{"formula": "HfZr3Mn8", "sg": "R3m, #160", "xc": "r²SCAN", "shear modulus [GPa]": 78.6, "Young's modulus [GPa]": 176, "Poisson ratio": 0.12, "density [g/cm³]": 7.53, "hydrostatic bulk modulus [GPa]": 77.4, "universal anisotropy index": 0.02}
{"formula": "RbSbCl4", "sg": "P21/c, #14", "xc": "r2SCAN+rVV10", "electrons per atom (filled shells, Rb 4p)": 6.0, "band centre from the valence band top (filled shells, Rb 4p) [eV]": -8.87, "electrons per atom (filled shells, Sb 5s)": 1.9, "band centre from the valence band top (filled shells, Sb 5s) [eV]": -6.92, "electrons per atom (filled shells, Sb 5p)": 2.0, "electrons per atom (filled shells, Cl 3p)": 5.5}
{"formula": "cubic TiIr3(100)/cubic SrZrO3(100) Schottky contact", "xc": "r2SCAN+rVV10 with HSE06 band edges", "remark": "this method failed a lab check: a barrier's change between two metals on one substrate", "electron barrier [eV]": 1.24, "hole barrier [eV]": 3.61}
{"formula": "CoAl2Se4", "sg": "R-3m, #166", "xc": "HSE06", "calculated layer band gap [eV]": 2.09}
{"formula": "C14H12Br4", "sg": "P-1", "xc": "HSE06", "calculated band gap [eV]": 3.15}
{"formula": "LiGaGe", "sg": "F-43m", "xc": "HSE12s", "calculated smallest direct gap [eV]": 0.798}
{"formula": "AgAl", "sg": "P21/m", "xc": "r²SCAN", "mean Bader basin volume (Ag) [Å³]": 21.9, "mean Bader basin volume (Al) [Å³]": 11.8}
{"formula": "Sr2Ni4GeSi", "sg": "P-3m1, #164", "xc": "r²SCAN", "volume [Å³ per atom]": 18.7}
{"formula": "NiTiWO6", "sg": "P-31c, #163", "xc": "r2SCAN+U", "electron density of states mass [m_e]": 10, "effective density of conduction states at 300 K [per cm³]": 8.5e+20, "distance to the next conduction band of its spin [eV]": 0.05, "hole mass [m_e]": 3.4, "hole density of states mass [m_e]": 9.5, "effective density of valence states at 300 K [per cm³]": 7.4e+20}
{"formula": "Mg3Cd2Zn3O8", "sg": "Pm, #6", "case": "Zn-site Al (Al_Zn) (site 3 of 3), 1 in 6", "xc": "LDA", "remark": "doubtful: it includes the strain energy of another functional's geometry", "substitution energy [eV]": -3.31}
{"formula": "EuPd2Cu3", "sg": "P6/mmm", "xc": "r²SCAN", "magnetisation [T]": 0.81, "spin polarisation at Fermi level [%]": 65}
{"formula": "TaSi4GeC4", "sg": "Cm, #8", "xc": "r²SCAN", "lowest optical phonon at the zone centre (negative if imaginary) [cm⁻¹]": 102.5}
{"formula": "Pb3WO6", "sg": "P21/c, #14", "xc": "r2SCAN+rVV10", "electrons per atom (filled shells, Pb 6s)": 1.8, "band centre from the valence band top (filled shells, Pb 6s) [eV]": -5.83, "electrons per atom (filled shells, Pb 6p)": 1.0, "band centre from the valence band top (filled shells, Pb 6p) [eV]": -2.97, "electrons per atom (filled shells, W 5d)": 3.1, "band centre from the valence band top (filled shells, W 5d) [eV]": -4.60}
{"formula": "SrPt2As2", "sg": "I4/mmm, #139", "xc": "r²SCAN", "formation energy [eV per atom]": -0.74}
{"formula": "Co3Sn5Ge", "sg": "C2/m, #12", "case": "Mössbauer hyperfine parameters of 119Sn", "xc": "r²SCAN", "mean isomer shift against CaSnO3 or SnO2 [mm/s]": 2.24}
{"formula": "MgZnTe2", "sg": "Pmn21, #31", "case": "at 300 K", "xc": "r2SCAN+rVV10", "frequency below which heat is carried (50%) [cm-1]": 31, "frequency below which heat is carried (90%) [cm-1]": 71}
{"formula": "Na2CoO3", "sg": "C2/m, #12", "xc": "r2SCAN+SOC", "orbital moments (spins along [1 0 −0.53], Co) [μB]": -0.004, "orbital moments (spins along b, Co) [μB]": 0.042}
{"formula": "NbCoNiAl", "sg": "P4/nmm", "xc": "PBEsol", "remark": "doubtful", "magnetic moment [μB per atom]": 0.28}
{"formula": "BaCuBi", "sg": "I41md", "case": "(100) surface, 9.4 Å film", "xc": "PBEsol", "density of states within about 0.2 eV of the Fermi level [states/eV per atom]": 0.408}
{"formula": "LiYbO2", "case": "(001) film, about 7 Å thick", "xc": "HSE06", "remark": "4f levels left out", "ionization energy [eV]": 5.08}
{"formula": "BiMnRuO6", "sg": "P42nm, #102", "xc": "r2SCAN+U", "electrons per atom (filled shells, Bi 6s)": 1.3, "band centre from the Fermi level (filled shells, Bi 6s) [eV]": -9.37, "electrons per atom (filled shells, Bi 6p)": 1.1, "band centre from the Fermi level (filled shells, Bi 6p) [eV]": -5.61, "electrons per atom (filled shells, Mn 3d)": 4.9, "band centre from the Fermi level (filled shells, Mn 3d) [eV]": -4.32}
{"formula": "Cr(110)/N-terminated MoN(11−20)", "xc": "r2SCAN+rVV10", "remark": "this method failed its lab check", "work of separation [J/m²]": 3.75, "work of adhesion (at most twice the metal's surface energy) [J/m²]": 3.75, "contact angle [degrees]": 79}
{"formula": "Sr2ZnS3", "sg": "Pnma, #62", "case": "S self-interstitial (S_i)", "xc": "r2SCAN with HSE06 band edges", "zero phonon line (hole capture at charge -2) [eV]": 2.45, "relaxation energy (hole capture at charge -2) [eV]": 0.89, "mean phonon energy (hole capture at charge -2) [meV]": 24, "lower bound on the Huang Rhys factor (hole capture at charge -2)": 37.8, "classical barrier to nonradiative capture (hole capture at charge -2) [eV]": 0.69, "emission peak if radiative (hole capture at charge -2) [eV]": 1.56}
{"formula": "Hf4NbGa3", "sg": "I4/mcm, #140", "xc": "r²SCAN", "electrons per atom (filled shells, Ga 4p)": 2.5, "band centre from the Fermi level (filled shells, Ga 4p) [eV]": -2.47}
{"formula": "Na5NpO6", "sg": "C2/m", "case": "at 300 K", "xc": "r²SCAN", "median free path (heat carriers) [nm]": 14, "median speed (heat carriers) [km/s]": 2.9, "median lifetime (heat carriers) [ps]": 5.8}
{"formula": "Pb2O3 (lead sesquioxide)", "sg": "P21/c, #14", "xc": "r²SCAN", "remark": "without LO-TO splitting", "highest zone-center phonon [cm⁻¹]": 565}
{"formula": "CsCeTa2O7", "sg": "P4/mmm, #123", "xc": "r2SCAN+U", "formation energy [eV per atom]": -3.29}
{"formula": "Cs3Al2F9", "sg": "P63/mmc, #194", "xc": "r²SCAN", "mean Bader basin volume (Cs) [Å³]": 33.8, "mean Bader basin volume (Al) [Å³]": 3.1, "mean Bader basin volume (F) [Å³]": 15.2}
{"formula": "interface between LaRh3 and 4H-SiC(000-1)", "xc": "r2SCAN with HSE06 band edges", "remark": "this method failed its lab check", "electron barrier [eV]": 1.29, "hole barrier [eV]": 1.84}
{"formula": "LiLa4AuO8", "sg": "Cmmm", "xc": "r2SCAN shifted to the HSE06 gap", "refractive index at 589 nm (along a)": 2.18, "refractive index at 589 nm (along b)": 2.02, "refractive index at 589 nm (along c)": 2.18}
{"formula": "P-3m1 La2O2Se(0001) on Pbcn MgTe2O5(010)", "xc": "r2SCAN+rVV10", "work of separation [J/m²]": 0.91, "shortest distance across [Å]": 1.97, "interface dipole [eV]": -0.42}
{"formula": "Y3CoSn2", "sg": "Pnma", "xc": "r²SCAN", "states at the Fermi level per eV per atom of its element (Y 4d)": 0.61, "states at the Fermi level per eV per atom of its element (Co 3d)": 0.67, "states at the Fermi level per eV per atom of its element (Sn 5s)": 0.007, "states at the Fermi level per eV per atom of its element (Sn 5p)": 0.18}